First-principles data

1. Sr3Mg2P4 (space group C2/m, no. 12): r²SCAN conventional cell volume (Z = 2) 441.5 Å³, volume per atom 24.53 Å³
2. Li2CuGe (space group F-43m, no. 216): PET-OMat-S (machine-learned potential) unit cell volume (Z = 4) 211.2 Å³
3. Ho3Pt2Al4 (space group P-6): r²SCAN volume of the conventional unit cell 177.9 Å³, number of atoms in the cell 9
4. Sc2Rh4ZnGe (space group C2/m, no. 12): r²SCAN cell volume V (16 atoms) 235.7 Å³
5. V15OsB16 (space group Pmm2, no. 25): r²SCAN unit-cell volume (32 atoms) 288.3 Å³
6. MgCd2S3 (space group Immm): PET-OMAD-S (machine-learned potential) cell volume 228.0 Å³, number of atoms in the cell 12
7. hcp nickel (space group P6_3/mmc, no. 194): MEAM (force field) unit cell volume (2 atoms) 21.87 Å³
8. Sr3Cu2Ga9 (space group Immm, no. 71): r²SCAN volume of the conventional unit cell (Z = 2) 553.8 Å³
9. AlAsSiS (space group P3m1, no. 156): rev-vdW-DF2 unit cell volume 90.57 Å³, number of atoms in the cell 4
10. diamond cubic tin: GFN1-xTB (tight binding) volume of the unit cell 275.5 Å³, number of atoms in the cell 8
11. BaCa2MgSnSiO8 (space group P3, no. 143): MACE-MPA-0 (machine-learned potential) unit cell volume 196.1 Å³, number of formula units Z 1
12. Hg3Se2Br2 (space group C2/m, no. 12): OFR2 unit cell volume (56 atoms) 1617 Å³, volume per atom 28.87 Å³
13. GdCd3 (space group P63/mmc): r²SCAN unit cell volume 189.7 Å³, number of formula units Z 2
14. Nb3Ni3SnGeSi2 (space group Pm, no. 6): GGA-PBEsol unit cell volume (10 atoms) 153.6 Å³, volume per atom 15.36 Å³
15. CdZnSSe (space group P3m1): PET-OMat-S (machine-learned potential) unit cell volume 99.42 Å³, number of atoms in the cell 4
16. rock-salt lead(II) telluride: GGA-PBEsol unit cell volume (8 atoms) 267.5 Å³